Calculated properties

## ZnInGaO4 (R3m), Mn on Zn's site
r2SCAN with HSE06 band edges results
triple donor level (3+/2+) below Ec: 2.15 eV
double donor level (2+/+) above Ev: 1.24 eV
double donor level (2+/+) below Ec: 1.77 eV
donor level (+/0) above Ev: 2.54 eV
donor level (+/0) below Ec: 0.47 eV

## Ba(AsF₆)₂ (barium hexafluoroarsenate) (P1, triclinic), Ge-on-As substitution, site 1a at 0.9 0.67 0.74
r2SCAN+rVV10 with HSE06 band edges results
remark: further charges may be stable
donor level (+/0) below Ec: 7.44 eV
acceptor level (0/-) above Ev: 2.57 eV
acceptor level (0/-) below Ec: 5.48 eV

## Zn2GaO2N (Cmc21), Ga vacancy
hybrid DFT (HSE06) results
transition level (3+/+) below Ec: 1.52 eV
transition level (+/-) above Ev: 2.03 eV
transition level (+/-) below Ec: 0.61 eV

## 2H-WS2 (P63/mmc), interstitial As
hybrid DFT (HSE06) results
double donor level (2+/+) below Ec: 1.34 eV
transition level (+/-) below Ec: 1.04 eV